First-principles data

cubic Cu3NbS4(100) grown on tetragonal Cu2CdSnS4(001) was studied in r2SCAN+rVV10 with HSE06 band edges, where its valence band offset E_v(Cu3NbS4) − E_v(Cu2CdSnS4) equals -0.618 eV and its conduction band offset E_c(Cu3NbS4) − E_c(Cu2CdSnS4) equals 0.890 eV.

orthorhombic PrRuSn (space group Pnma) was studied in r2SCAN, where its elastic modulus c11 equals 137 GPa, its elastic modulus c12 equals 69.8 GPa, its elastic modulus c13 equals 85.0 GPa, its elastic modulus c22 equals 178 GPa, its elastic modulus c23 equals 70.3 GPa and its elastic modulus c33 equals 141 GPa.